Computed values

r2SCAN+rVV10 predicts that amorphous 45.4ZrO2–25.8HfO2–25.8TiO2–3.1Ta2O5 (mol%) (remark: a learned potential made the glass) has a material density of 6.291 g cm⁻³, an elastic modulus (E) of 132.839 GPa, a mean cationic coordination number ⟨CN⟩ of 6.254, a mean nearest-neighbour bond distance of 2.079 angstrom and a ΔE_f of -3.542 eV per atom.
DFT-r2SCAN gives orthorhombic LiMgLa2Ru2Si4 (space group C222) a D_calc of 5.619 g cm⁻³, a nearest-neighbor distance averaged over all atoms of 2.604 angstrom, an a of 5.948 angstrom, a unit cell dimension b of 10.42 angstrom, a c of 5.946 angstrom and an average of the 4 shortest interatomic distances from the Ru site of 2.488 angstrom.
vdW-DF-cx gives Rh5Cu (space group P4/mmm) a D_calc of 12.03 g cm⁻³, an E_hull (compound itself excluded from the hull) of 40 meV/atom and an electronic DOS g(E_F) of 1.29 per eV per atom.
DFT-r2SCAN predicts that monoclinic TaTiMo2Si4 (space group Pm) has a D_calc of 7.635 g cm⁻³, a nearest-neighbor distance averaged over all atoms of 2.516 angstrom, an a of 4.846 angstrom, a unit cell dimension b of 3.997 angstrom, a c of 5.988 angstrom and a lattice parameter β (conventional cell) of 91.56 degrees.